Calculated properties

r²SCAN run on Zn4CdSe5 in No. 160 finished: elastic stiffness constant C11 = 100 GPa, elastic stiffness constant C12 = 42.7 GPa, elastic stiffness constant C13 = 38.0 GPa, elastic stiffness constant C33 = 115 GPa, elastic stiffness constant C44 = 21.6 GPa, elastic stiffness constant C14 = -9.0 GPa
r²SCAN run on Ni3Ta2Ge in No. 194 finished: density of states at the Fermi level = 0.51 per eV per atom
r²SCAN + SOC run on Ba3La4O9 in R3, electrons finished: Seebeck coefficient S at T = 600 K and doping concentration 1e+18 cm⁻³ = -532 uV/K, Seebeck coefficient S at T = 600 K and doping concentration 1e+19 cm⁻³ = -336 uV/K, Seebeck coefficient S at T = 600 K and doping concentration 1e+20 cm⁻³ = -153 uV/K, Seebeck coefficient S at T = 600 K and doping concentration 1e+21 cm⁻³ = -12 uV/K
HSE run on C16H12F3NO4 in P-1 finished: calculated direct band gap = 2.85 eV, calculated energy gap including spin-orbit interaction = 2.70 eV
r²SCAN+rVV10 run on C2H8Cl2CuN4(100) surface in No. 15, H-terminated, with H, C, H, H and H beneath finished: local magnetic moment of the topmost Cu atoms = 0.56 Bohr magnetons
r²SCAN run on BiCu2AlS4 in I-42m finished: E_above_hull = 71 meV atom⁻¹, atomisation energy per atom = 3.78 eV per atom, mass density = 4.85 g/cm3, formation energy with SOC = -0.563 eV per atom
r²SCAN run on TiCu2S4(001) surface in No. 74, terminated by 2 S, with 2 Cu beneath finished: work function Φ = 6.11 eV
r²SCAN+rVV10 run on PbBaCl4 in No. 123 finished: E_above_hull = 33 meV atom⁻¹, atomisation energy per atom = 3.98 eV per atom, mass density = 4.47 g/cm3, formation energy with SOC = -2.158 eV per atom